Simulation summary

DFT (r2SCAN) gives praseodymium aluminate (R-3c) an averaged Pr self-IFC of 209 N/m, an averaged Al self-IFC of 325 N/m and an averaged O self-IFC of 217 N/m.
DFT (r2SCAN) gives ZnGeF6 (R-3) an averaged Zn self-IFC of 167 N/m, an averaged Ge self-IFC of 591 N/m and an averaged F self-IFC of 162 N/m.
DFT (r2SCAN) predicts that LaAsO3 (P2_1/m) has an averaged La self-IFC of 145 N/m, an averaged As self-IFC of 461 N/m and an averaged O self-IFC of 190 N/m.
DFT (r2SCAN) gives Nd3MnAlS7 (P6_3) an averaged Nd self-IFC of 118 N/m, an averaged Mn self-IFC of 76 N/m, an averaged Al self-IFC of 216 N/m and an averaged S self-IFC of 117 N/m.
DFT (r2SCAN) predicts that La2Sn2O7 (Fd-3m) has an averaged La self-IFC of 201 N/m, an averaged Sn self-IFC of 393 N/m and an averaged O self-IFC of 180 N/m.
DFT (r2SCAN) predicts that rubidium indium pyrophosphate (P2_1/c) has an averaged Rb self-IFC of 36 N/m, an averaged In self-IFC of 288 N/m, an averaged P self-IFC of 1029 N/m and an averaged O self-IFC of 363 N/m.
DFT (r2SCAN) predicts that Li(O2)4 (R-3m) has an averaged Li self-IFC of 35 N/m and an averaged O self-IFC of 337 N/m.
DFT (r2SCAN) gives SrRhTeO6 (P-31c) an averaged Sr self-IFC of 95 N/m, an averaged Rh self-IFC of 586 N/m, an averaged Te self-IFC of 657 N/m and an averaged O self-IFC of 226 N/m.
DFT (r2SCAN) gives Na3RuH7 (P4_2/mnm) an averaged Na self-IFC of 39 N/m, an averaged Ru self-IFC of 647 N/m and an averaged H self-IFC of 87 N/m.
r²SCAN+rVV10 predicts that Sr3Te2S (P-3m1) has an averaged Sr self-IFC of 70 N/m, an averaged Te self-IFC of 75 N/m and an averaged S self-IFC of 61 N/m.
DFT (r2SCAN) predicts that Mg2Zn3SeS4 (I-4m2) has an averaged Mg self-IFC of 115 N/m, an averaged Zn self-IFC of 104 N/m, an averaged Se self-IFC of 124 N/m and an averaged S self-IFC of 142 N/m.
DFT (r2SCAN) predicts that Bi2O2(SO4) (C2/c) has an averaged Bi self-IFC of 159 N/m, an averaged S self-IFC of 1181 N/m and an averaged O self-IFC of 271 N/m.
DFT (r2SCAN) predicts that Ag2BeSnS4 (I-4) has an averaged Ag self-IFC of 45 N/m, an averaged Be self-IFC of 119 N/m, an averaged Sn self-IFC of 221 N/m and an averaged S self-IFC of 140 N/m.
DFT (r2SCAN) gives BaPdTeO6 (P312) an averaged Ba self-IFC of 86 N/m, an averaged Pd self-IFC of 610 N/m, an averaged Te self-IFC of 683 N/m and an averaged O self-IFC of 227 N/m.
DFT (r2SCAN) gives Ti3VN4 (Pm-3m) an averaged Ti self-IFC of 194 N/m, an averaged V self-IFC of 201 N/m and an averaged N self-IFC of 245 N/m.
DFT (r2SCAN) predicts that Ba3Ca2Si2N6 (C2/c) has an averaged Ba self-IFC of 100 N/m, an averaged Ca self-IFC of 125 N/m, an averaged Si self-IFC of 486 N/m and an averaged N self-IFC of 219 N/m.